Calculated properties

| crystal | symmetry | case | functional | largest persistent d-electron local moment in the paramagnet [Bohr magnetons] | max. instantaneous d moment [Bohr magnetons] | effective mass enhancement |
|---|---|---|---|---|---|---|
| tetragonal RuFe3Zn4 | P4/mmm | lattice fixed to that of RuFe3Al4 | PBEsol+DMFT | 1.802 | 2.256 | 3.599 |
| hexagonal Zr3Ti3CoSeS | P-6 | - | PBEsol+DMFT | 0.141 | 1.620 | 1.143 |
| tetragonal MoAlSb | I4mm | - | PBEsol+DMFT | 0.073 | 1.711 | 1.080 |
| monoclinic Pd3Co2In2 | C2/m | +3% (100) biaxial strain | PBEsol+DMFT | 1.358 | 1.770 | 4.035 |
| monoclinic CoIr2Si4 | C2/m | lattice fixed to that of CoIr2Ge4 | PBEsol+DMFT | 0.296 | 1.385 | 1.385 |
| ErNi3Si2 | P6/mmm | - | PBEsol+DMFT | 0.081 | 1.003 | 1.205 |
| tetragonal ZrCoNi2Al4 | P4/mmm | - | PBEsol+DMFT | 0.479 | 1.544 | 1.348 |
| Y2NiGa | P4/mmm | - | PBEsol+DMFT | 0.103 | 1.024 | 1.134 |
| hexagonal VSn | P6/mmm | - | PBEsol+DMFT | 0.483 | 1.978 | 1.552 |
| B2 RuAl | Pm-3m | -3% uniaxial strain along [111] | PBEsol+DMFT | 0.131 | 1.401 | 1.201 |